DFT results

| Formula | Space group | System | Functional | Conduction band edge spin splitting (G0W0 on r2SCAN+U) [eV] | Energy separation between the spin-up and spin-down VBMs in one-shot GW starting from r2SCAN+U [eV] |
|---|---|---|---|---|---|
| TiV2O4 | #74 | start: r²SCAN+U | G0W0@r²SCAN+U | 0.21 | 0.22 |